When AgSn₂Bi [P2₁/m] is calculated with PET-OMAD-S (machine-learned potential), the cell volume (8 atoms) is 199.7 Å³.
When NiPtCuAl3 [Pmm2] is calculated with r2SCAN, the cell volume is 95.67 Å³ and the number of formula units Z is 1.
We ran r2SCAN on Y2Pd4Ga3 [Cmce] and found that its cell volume (36 atoms) is 641.2 Å³ and its volume per atom is 17.81 Å³.
We ran rev-vdW-DF2 on LiCuTe [R3̄m] and found that its cell volume (hexagonal axes, 18 atoms) is 369.4 Å³.
When Y₃Cu₄Si₄ [Immm] is calculated with r2SCAN, the cell volume is 379.7 Å³ and the number of formula units Z is 2.
We ran CHGNet 0.3.0 (machine-learned potential) on TaNb3O8 [C2/m] and found that its cell volume is 291.3 Å³ and its number of formula units Z is 2.
We ran MACE-MPA-0 (machine-learned potential) on Y5ScRh3Pd3 [Imm2] and found that its cell volume (Z = 2) is 491.9 Å³.
When fcc cobalt metal is calculated with revPBE, the cell volume is 44.63 Å³, the number of atoms in the cell is 4 and the volume per atom is 11.16 Å³.
We ran HSE06 on K2NiF4-type Ba₂ZrS₄ and found that its cell volume is 389.3 Å³ and its number of formula units Z is 2.
When CaMg₆Pr [P6̄m2] is calculated with PET-OMat-S (machine-learned potential), the cell volume is 213.3 Å³ and the number of atoms in the cell is 8.
We ran GFN1-xTB (tight binding) on InGaN2 [P-4m2] and found that its cell volume is 59.33 Å³ and its number of formula units Z is 1.
We ran r2SCAN+rVV10 on B2 AuLu [Pm3̄m] and found that its cell volume is 42.25 Å³ and its number of atoms in the cell is 2.